First-principles data

formula, space group, functional, volume of the unit cell [Å³], number of atoms in the cell
monoclinic P4Se4Br3Cl, Cm, r²SCAN+D3(BJ), 608.9, 24